Task: estimate the r2SCAN result for wurtzite-stannite Cu$_{2}$CdSnSe$_{4}$.
Answer: magnetic moment per formula unit 0.00 μB

Task: estimate the r2SCAN result for Li$_{4}$(N$_{3}$)Cl$_{3}$ in C2/m.
Answer: magnetic moment per formula unit 0.00 μB